Bi2Fe4O9 in Pbam, neutral Fe vacancy, site 4e at 0 0 0.26, Fe-rich; r2SCAN+U; change of net moment: 4 μB